Computed values

We ran r²SCAN+U on V3K3O8 (P-3m1) and found that its largest spin moment within a sphere is 1.48 μB.
When Sr2FeInO5 (Cmc21) is calculated with r²SCAN+U, the largest spin moment within a sphere is 3.72 μB and the best other order less best altermagnet is -83 meV per magnetic atom.
When PtNiLa2O6 (P21/c) is calculated with r²SCAN+U, the largest spin moment within a sphere is 1.67 μB and the best other order less best altermagnet is -7.1 meV per magnetic atom.
We ran r²SCAN+rVV10 on MnN2S2 (P-1) and found that its largest spin moment within a sphere is 2.94 μB.
We ran r²SCAN+rVV10 on UPbNa2Te4 (P2/m) and found that its largest spin moment within a sphere is 2.18 μB.
When YCe2Li3Se6 (C2/m) is calculated with r2SCAN meta-GGA, the largest spin moment within a sphere is 1.01 μB.
We ran r²SCAN+U+rVV10 on V3MgI8 (C2/m) and found that its largest spin moment within a sphere is 2.70 μB.
We ran r2SCAN meta-GGA on InRuCo2C (P4/mmm) and found that its largest spin moment within a sphere is 1.24 μB and its best other order less best altermagnet is -191 meV per magnetic atom.
When Ag2SnV3S6 (P-62m) is calculated with r2SCAN meta-GGA, the largest spin moment within a sphere is 0.56 μB.
We ran r2SCAN meta-GGA on Ga4Ti3Zr2 (P21/c) and found that its largest spin moment within a sphere is 0.93 μB and its best other order less best altermagnet is -71 meV per magnetic atom.
When MnGeF6 (R-3) is calculated with r²SCAN+U, the largest spin moment within a sphere is 4.29 μB.
We ran r2SCAN meta-GGA on Ti3NiPd2 (Cmmm) and found that its largest spin moment within a sphere is 0.55 μB.
When FeMnLi4O6 (C2) is calculated with r²SCAN+U, the largest spin moment within a sphere is 3.34 μB.
We ran r2SCAN meta-GGA on Co5SrP3 (Cmcm) and found that its largest spin moment within a sphere is 1.17 μB and its best other order less best altermagnet is -117 meV per magnetic atom.
We ran r²SCAN+U+rVV10 on C4H20MnN2O10S2 (P-1) and found that its largest spin moment within a sphere is 4.29 μB.
We ran r2SCAN meta-GGA on AlNiY3S7 (P63) and found that its largest spin moment within a sphere is 1.37 μB, its mean spin splitting in the top 1 eV of filled states is 0.021 eV, its mean spin splitting in the bottom 1 eV of empty states is 0.010 eV and its best other order less best altermagnet is -0.5 meV per magnetic atom.
We ran r²SCAN+rVV10 on C12H32Br2CoO10 (P-1) and found that its largest spin moment within a sphere is 2.55 μB.
We ran r2SCAN meta-GGA on RhVP (Pnma) and found that its largest spin moment within a sphere is 1.66 μB and its best other order less best altermagnet is -89 meV per magnetic atom.
We ran r2SCAN meta-GGA on Cr4GaN3 (Cmcm) and found that its largest spin moment within a sphere is 2.31 μB and its best other order less best altermagnet is -98 meV per magnetic atom.
When AuMn4GeN2 (P-6m2) is calculated with r2SCAN meta-GGA, the largest spin moment within a sphere is 3.40 μB and the best other order less best altermagnet is -148 meV per magnetic atom.